DFT results

Ca6Sn2NS (Fm-3m), In substituting for Sn, 1 in 8 / r2SCAN+rVV10 / density of states within about 0.4 eV of the Fermi level: 0.460 states/eV per atom
tetragonal TiNbAl2 (P4/mmm), V_Nb[0], 32-atom cell / r²SCAN / density of states within about 0.4 eV of the Fermi level: 0.589 states/eV per atom
monoclinic Y6AsPSe4 (C2/m) / LDA / density of states within about 0.4 eV of the Fermi level: 0.418 states/eV per atom
orthorhombic Mn6B2Si (Immm) / HSE12 / density of states within about 0.4 eV of the Fermi level: 0.400 states/eV per atom
Ti3Sn (Cmcm) / r²SCAN / density of states within about 0.4 eV of the Fermi level: 1.028 states/eV per atom
AmP (Fm-3m), neutral Am vacancy, 32-atom cell / r²SCAN / density of states within about 0.4 eV of the Fermi level: 2.039 states/eV per atom / spin polarisation near the Fermi level: 87.60 % / net spin moment of the cell: 87.29 μB / largest spin moment on one atom: 5.912 μB
TaNi2Al (Fm-3m) / r²SCAN / density of states within about 0.4 eV of the Fermi level: 0.581 states/eV per atom / shear modulus (Hill average): 64.72 GPa / Young's modulus (Hill average): 176.1 GPa / elastic constant C11: 257.9 GPa / elastic constant C12: 186.6 GPa / elastic constant C44: 96.48 GPa
tetragonal YRh3P (I4mm) / PBEsol / density of states within about 0.4 eV of the Fermi level: 0.628 states/eV per atom
Ca2TaO3 (C2/m) / TASK (remark: doubtful: a missing or small moment may come from starting with too little spin, or none) / density of states within about 0.4 eV of the Fermi level: 0.206 states/eV per atom
tetragonal Ba3LaAg4 (P4/mmm) / vdW-DF-cx / density of states within about 0.4 eV of the Fermi level: 0.858 states/eV per atom
Mo3ReS6Te2 (Cm) / rev-vdW-DF2 / density of states within about 0.4 eV of the Fermi level: 0.256 states/eV per atom
orthorhombic Ti4O (Pmmm), V_O[0] (site 1 of 3), 30-atom cell / r²SCAN (remark: doubtful: the average over energy may be far from the value at the Fermi level itself, and can even change the other way) / density of states within about 0.4 eV of the Fermi level: 0.710 states/eV per atom
LaAs5 (P21/m), Pb substituting for As (5-fold site), 1 in 30 / PBEsol / density of states within about 0.4 eV of the Fermi level: 0.239 states/eV per atom
cubic LiWF6 (Fm-3m), Cl_F, 1 in 24 / PBEsol / density of states within about 0.4 eV of the Fermi level: 0.972 states/eV per atom
orthorhombic Ti8MoSi3C3 (Cmcm), far pair / HSE06 / density of states within about 0.4 eV of the Fermi level: 0.409 states/eV per atom
Ta5MoIr6 (Amm2), far pair / vdW-DF-cx / density of states within about 0.4 eV of the Fermi level: 0.739 states/eV per atom
trigonal Be3Mn3Se4Te2 (P3m1) / r2SCAN+rVV10 (remark: not the ground state) / density of states within about 0.4 eV of the Fermi level: 0.217 states/eV per atom / spin polarisation near the Fermi level: -73.88 % / largest spin moment on one atom: 4.453 μB
monoclinic Zr5S2 (C2/c) / PBEsol / density of states within about 0.4 eV of the Fermi level: 0.729 states/eV per atom / shear modulus (Hill average): 42.96 GPa / Young's modulus (Hill average): 116.3 GPa / Poisson's ratio (Hill average): 0.353 / longitudinal speed of sound in a polycrystal: 5.392 km/s / transverse speed of sound in a polycrystal: 2.567 km/s
NiAs-type aluminum phosphide (P63/mmc), Pd_Al, 1 in 24 / HSE06 / density of states within about 0.4 eV of the Fermi level: 0.098 states/eV per atom
monoclinic Ca3Cu3Zn8 (C2/m) / HSE12s / density of states within about 0.4 eV of the Fermi level: 0.359 states/eV per atom
orthorhombic Nb2PtNi (Cmmm) / vdW-DF2 / density of states within about 0.4 eV of the Fermi level: 0.876 states/eV per atom
monoclinic Nb6Mo5Al (C2/m), Ti_Nb (next to 2 Al, 6 Mo and 6 Nb), 1 in 12 / r2SCAN+SOC / density of states within about 0.4 eV of the Fermi level: 0.651 states/eV per atom
monoclinic MnRuSi (Cm), on the lattice of MnFeSi / r²SCAN / density of states within about 0.4 eV of the Fermi level: 0.266 states/eV per atom / largest spin moment on one atom: 2.395 μB
NbSn4S8Se2 (P-3m1) / SG4 / density of states within about 0.4 eV of the Fermi level: 0.186 states/eV per atom
hcp Al (P63/mmc), Pt substituting for Al, 1 in 36 / MGGAC (remark: doubtful) / density of states within about 0.4 eV of the Fermi level: 0.342 states/eV per atom
Y2ScZn (P4mm), Lu substituting for Y (next to 1 Sc, 8 Y and 4 Zn), 1 in 16 / r²SCAN / density of states within about 0.4 eV of the Fermi level: 1.164 states/eV per atom
rhombohedral Ba6Os2N6O (R-3) / AM05 / density of states within about 0.4 eV of the Fermi level: 0.678 states/eV per atom / largest spin moment on one atom: 0.001 μB
Ca2AlO4 (I4/mmm), Si substituting for Al, 1 in 5 / r2SCAN+SOC / density of states within about 0.4 eV of the Fermi level: 0.650 states/eV per atom
orthorhombic Co2NiCuAl2In2 (Pmm2), 1 + 1 superlattice / HSE06 / density of states within about 0.4 eV of the Fermi level: 0.232 states/eV per atom / spin polarisation near the Fermi level: -24.43 % / largest spin moment on one atom: 1.594 μB
tetragonal Mg2TiRh4In (P4/mmm), V_Ti[0], 32-atom cell / BLYP / density of states within about 0.4 eV of the Fermi level: 0.413 states/eV per atom
cubic InGeSb (P213), on the lattice of AuGeSb / HISS / density of states within about 0.4 eV of the Fermi level: 0.462 states/eV per atom
orthorhombic Sc2Ti2BiSb (Cmmm) / r²SCAN / density of states within about 0.4 eV of the Fermi level: 1.068 states/eV per atom / energy relative to the I4mm order: 1.670 meV/atom